Computed values

LaCu₂Al₃ in Cmcm, No. 63 by r2SCAN meta-GGA -> cell volume (Z = 4) 428.4 Å³
SrLaMgFeO₆ in Cm, No. 8 by r2SCAN+rVV10 -> unit cell volume (Z = 2) 226.2 Å³
VSn₃S₅Se₃ in Pm, No. 6 by rVV10 -> unit cell volume 287.3 Å³, number of atoms in the cell 12
Al₃BAs₂P₂ in Cm, No. 8 by GFN1-xTB (tight binding) -> cell volume V 305.5 Å³, number of atoms in the cell 16
CdPdHf₂O₇ in Cmcm, No. 63 by r2SCAN+rVV10 -> volume of the unit cell (44 atoms) 504.2 Å³
Ti₆N₅ in C2/m, No. 12 by r2SCAN meta-GGA -> unit cell volume (22 atoms) 226.8 Å³
LaGa3 in Pmmn by HSE06 hybrid DFT -> unit-cell volume (8 atoms) 173.4 Å³
LaY2Ga6 in R-3m by BEEF-vdW -> unit-cell volume (hexagonal axes, 27 atoms) 601.3 Å³